Calculated properties

Q: What does r²SCAN give for the interface between Pt and N-terminated diamond(111)?
A: The interfacial energy is 4.78 J m-2.

Task: estimate the r²SCAN result for the interface between Ti2N and ZnS(001).
Answer: interfacial energy 0.69 J m-2

Task: estimate the r²SCAN result for the interface between Zr2Pd and Ga2AsSb(110).
Answer: interfacial energy -0.12 J m-2

Q: What does r²SCAN give for the interface between Nb6C5 and GaSb(110)?
A: The interfacial energy is 1.17 J m-2.

Q: What does r²SCAN give for Au2Ga on Si(110)?
A: The interfacial energy is 0.35 J m-2.

Q: What does r²SCAN give for the interface between Ir2Si and CdSe(0001)?
A: The interfacial energy is 0.95 J m-2.

Q: What does r²SCAN give for the interface between Ti5Te4 and Si(100)?
A: The interfacial energy is 0.92 J m-2.

Q: What does r²SCAN give for Hf2Pd on AlP(110)?
A: The interfacial energy is 0.39 J m-2.

Q: What does r²SCAN give for the interface between YSi and AlAs(110)?
A: The interfacial energy is -0.39 J m-2.

Task: estimate the r²SCAN result for the interface between YSb and diamond(100).
Answer: interfacial energy 4.88 J m-2

Q: What does r²SCAN give for the interface between Ni3Si and Si(100), with interfacial Ga?
A: The interfacial energy is 0.76 J m-2.

Q: What does r²SCAN give for the interface between NbC and GaN(10-10)?
A: The interfacial energy is 1.47 J m-2.